DFT results

r2SCAN with HSE06 band edges predicts that a terbium-for-strontium substitution (Tb_Sr) in monoclinic strontium metaniobate (remark: further charges may be stable) has an unpaired electron count excluding 4f shells at charge +1 of 0.00 and an unpaired electron count excluding 4f shells at charge 0 of 1.

PET-MAD-S 1.6 (machine-learned potential) predicts that LaTiPt₂Ga (space group I4̄m2, tetragonal) has an arithmetic mean of the Voigt and Reuss shear moduli of 25.17 GPa, a Young's modulus E in the Hill approximation of 70.59 GPa, an elastic constant C11 of 140.9 GPa, an elastic constant C12 of 98.65 GPa, an elastic constant C13 of 114.5 GPa and an elastic constant C33 of 155.3 GPa.

r2SCAN+rVV10 gives glassy Ag₁₅Ge₁₅Sb₂₀Se₅₀ (at.%) (remark: a learned potential made the glass; its conductivities tend to be high) a k_min(300 K) in the Cahill-Pohl model of 0.33 W/(m·K), a κ_min (Cahill-Pohl, high-T limit) of 0.34 W/(m·K), a longitudinal sound velocity of 2.66 km/s and a shear wave velocity of 1.37 km/s.

r2SCAN+rVV10 shifted to the HSE06 gap predicts that Cs4PaU3S12 (space group Im-3m) has a refractive index in the long-wavelength limit of 2.78, a high-frequency dielectric constant ε_∞ of 7.75, a n(589 nm) of 2.88, a photon energy hν at the 1 per micron onset of direct absorption of 1.60 eV, a calculated offset of the absorption onset above the band gap of 0.00 eV and a photon energy hν at the 10 per micron onset of direct absorption of 1.70 eV.

r2SCAN with HSE06 band edges gives a cobalt-for-aluminum substitution (Co_Al) in Al₂(CN₂)₃ (space group R3̄c, rhombohedral) (in equilibrium with the phases into which the crystal would decompose) an E_f(q = 0, E_F = E_VBM) of 0.78 eV, an E_f(q = -1, E_F = E_VBM) of 2.99 eV and an E_f(q = -2, E_F = E_VBM) of 7.16 eV.

r2SCAN+rVV10 predicts that RuP₂(101) covered by Ag(100) (remark: this method failed a lab check: work of separation) has a work of separation W_sep of 2.33 J m-2.

r2SCAN+rVV10 gives C₁₃H₁₆N₄OS (space group P1̄, triclinic) a CBM effective mass of 12.00 m0.

r²SCAN gives Ba₃Sc₂Ge₄O₁₄ (space group C2, monoclinic) a highest longitudinal piezoelectric constant e of 0.45 C m⁻², a longitudinal d_max of 6.3 pC/N, a largest shear component of the piezoelectric strain tensor of 11.0 pC/N, an unsigned hydrostatic piezo coefficient d_h of 0.7 pC/N, a max. longitudinal piezo voltage constant g of 59.1 mV m/N and a max. thickness-mode k² of 1.3 %.

SOGGA predicts that the (1 0 1) surface of TiAu₄ (space group I4/m, tetragonal) (10.1 Å film) (remark: doubtful: it includes the strain energy of another functional's geometry) has a surface energy σ of 1.90 J m-2.

r2SCAN+rVV10 predicts that ordered SnSe₀.₅S₀.₅ (space group P2₁/m, monoclinic) has an E above hull of 4 meV per atom, an atomisation energy per atom of 3.67 eV/atom, a mass density of 5.59 g/cc and a formation energy E_f calculated with spin–orbit coupling (SOC) of -0.486 eV/atom.

r²SCAN gives CaCuO(AsO₄) (space group P2₁2₁2₁, orthorhombic) a bulk-to-shear modulus ratio of 1.57, a longitudinal wave velocity of 5.21 km/s, a v_t of 3.06 km/s, an average sound velocity of 3.39 km/s, a T_Debye of 435 K and a lower limit of lattice thermal conductivity of 1.2 W/(m·K).

r2SCAN+rVV10 with HSE06 band edges predicts that interstitial Te in In2Te2Se (space group Cc) has an unpaired-spin count for q = +2 of 0.00, an unpaired-spin count for q = +1 of 1 and an unpaired-spin count for q = 0 of 0.00.